r2SCAN+rVV10 run on La6SnSb2Te3 in C2/m finished: states at Fermi level with spin-orbit coupling = 0.38 per eV per atom
r2SCAN+rVV10 run on ZnRh2SiS6 in Cm finished: volume = 17.5 Å³/atom
r2SCAN+U+rVV10 run on iron uranium iodide (FeUI6) in C2/m finished: mean Bader basin volume (Fe) = 13.2 Å³, mean Bader basin volume (U) = 21.4 Å³, mean Bader basin volume (I) = 47.1 Å³
r2SCAN+rVV10 run on CsH2ICl8 in P-1 finished: quadrupole coupling size (H) = 0.157 MHz, highest NQR line (H) = 0.118 MHz, field gradient Vzz (I) = 2.71 ×10²¹ V/m², field gradient's asymmetry (I) = 0.94, quadrupole coupling size (I) = 45.1 MHz, highest NQR line (I) = 12.0 MHz
rSCAN run on molybdenum monophosphide (MoP) in P-6m2, applied [11-20]–[0001] shear of +1.2% finished: density of states within about 0.2 eV of the Fermi level = 0.383 states/eV per atom, mean Fermi velocity = 6.313 10⁵ m/s
DFT (PBEsol) run on Ag3PdNi in P2/m (remark: doubtful) finished: spin polarisation near the Fermi level = -14.02 %
r2SCAN+rVV10 run on sodium tetrachloroiodate (NaICl4) in C2/c finished: field gradient Vzz (Na) = -0.35 ×10²¹ V/m², field gradient's asymmetry (Na) = 0.25, quadrupole coupling size (Na) = 0.877 MHz, highest NQR line (Na) = 0.443 MHz, field gradient Vzz (I) = -178 ×10²¹ V/m², field gradient's asymmetry (I) = 0.00
r2SCAN+rVV10 run on β-GaSe in P63/mmc, (0001) surface finished: surface ionization energy = 5.70 eV [experiment: GaSe (phase not stated): surface ionisation energy 5.4 eV]
r2SCAN meta-GGA run on La2Cu2Al intermetallic in C2/c, point defect V(Al)^{0}, Al-rich conditions (remark: ends as Cu on Al's site beside a vacancy of Cu) finished: unrelaxed formation energy = 2.33 eV, change of net moment = 0.0 μB
r2SCAN+rVV10 run on LaAs3S6 in P21/m finished: electrons per atom (filled shells, La 5d) = 1.9, electrons per atom (filled shells, La 4f) = 0.2, band centre from the valence band top (filled shells, La 4f) = -1.69 eV, electrons per atom (filled shells, As 4s) = 1.9, band centre from the valence band top (filled shells, As 4s) = -10.12 eV, electrons per atom (filled shells, As 4p) = 2.6
r2SCAN meta-GGA run on MgAlON in Pca21 finished: bulk modulus = 161 GPa
r2SCAN+rVV10 run on Rb2Ag2PuSe4 in C2/m finished: nearest neighbours (Ag–Se) = 2.62 Å, nearest neighbours (Pu–Se) = 2.85 Å, nearest neighbours (Rb–Se) = 3.45 Å
MGGAC run on Ga3BP4 in Pmm2 finished: electron effective mass = 0.46 m_e
r2SCAN meta-GGA run on gamma-cupric molybdate, for T = 600 K finished: frequency below which heat is carried (50%) = 51 cm-1, frequency below which heat is carried (90%) = 283 cm-1
r2SCAN+rVV10 run on Sr2CuAs2 in C2/m finished: mean Bader basin volume (Sr) = 19.7 Å³, mean Bader basin volume (Cu) = 18.4 Å³, mean Bader basin volume (As) = 32.7 Å³
vdW-DF-C09 run on NbIr3Ga2 in P4/mmm, at 5 GPa finished: calculated band gap = 0.00 eV